Simulation summary

Nb2F13 in P-1, no. 2; HSE06; sizes of the largest moments within atomic spheres (F) 0.61 μB
Ca3Fe4Mo6O24 in P-1, no. 2; HSE06; sizes of the largest moments within atomic spheres (Fe) 3.38 μB; sizes of the largest moments within atomic spheres (Mo) 0.38 μB
K4ReO4 in C2/m, no. 12; HSE06; sizes of the largest moments within atomic spheres (Re) 0.39 μB
CaNiRuO6 in C2; HSE06; sizes of the largest moments within atomic spheres (Ru) 1.01 μB; sizes of the largest moments within atomic spheres (O) 0.16 μB
Ce2BrCl5 in Pm; HSE06; sizes of the largest moments within atomic spheres (Ce) 0.99 μB
Cs2LiTi3F12 in R-3m, no. 166; HSE06; sizes of the largest moments within atomic spheres (Ti) 0.69 μB
CaVF5 in P21/c, no. 14; HSE06; sizes of the largest moments within atomic spheres (V) 1.50 μB
Ag2MnCl4 in I-42m, no. 121; HSE06; sizes of the largest moments within atomic spheres (Mn) 4.36 μB
Rb2NaRuF6 in Fm-3m, no. 225; HSE06; sizes of the largest moments within atomic spheres (Ru) 0.65 μB
BaAgCuBr5 in C2/c; HSE06; sizes of the largest moments within atomic spheres (Cu) 0.51 μB
MnVF5 in Immm, no. 71; HSE06; sizes of the largest moments within atomic spheres (Mn) 4.16 μB; sizes of the largest moments within atomic spheres (V) 1.54 μB
CsKMoBr6 in P312, no. 149; HSE06; sizes of the largest moments within atomic spheres (Mo) 1.52 μB
Bi2AuF12 in P-1, no. 2; HSE06; sizes of the largest moments within atomic spheres (Au) 0.61 μB
SrInMoF6 in P-31c, no. 163; HSE06; sizes of the largest moments within atomic spheres (Mo) 1.76 μB
Mg3Ni3PdO8 in R-3m, no. 166; HSE06; sizes of the largest moments within atomic spheres (Ni) 1.72 μB; sizes of the largest moments within atomic spheres (O) 0.12 μB
LiAgCuBr4 in Imma; HSE06; sizes of the largest moments within atomic spheres (Cu) 0.59 μB
VSiF6 in R-3, no. 148; HSE06; sizes of the largest moments within atomic spheres (V) 2.32 μB
Sc7NBr12 in R-3, no. 148; HSE06; sizes of the largest moments within atomic spheres (Sc) 0.46 μB
Bi3Mn4O12(NO3) in P312, no. 149; HSE06; sizes of the largest moments within atomic spheres (Mn) 2.57 μB [measured: Bi3Mn4O12(NO3) (phase not stated): ordered moment = 1.8 μB (for Mn, 3 K, field-induced antiferromagnetic order at 10 T; no long-range order in zero field, neutron powder diffraction)]
MgMnF6 in P-31c, no. 163; HSE06; sizes of the largest moments within atomic spheres (Mn) 2.52 μB
CsMoH2Cl8 in P-1, no. 2; HSE06; sizes of the largest moments within atomic spheres (Mo) 0.69 μB
Ca2HgOsO6 in R3, no. 146; HSE06; sizes of the largest moments within atomic spheres (Os) 0.81 μB; sizes of the largest moments within atomic spheres (O) 0.20 μB
LiCo2O4 in P2/m, no. 10; HSE06; sizes of the largest moments within atomic spheres (Co) 1.02 μB
Fe2(SeO4)3 in R-3, no. 148; HSE06; sizes of the largest moments within atomic spheres (Fe) 4.09 μB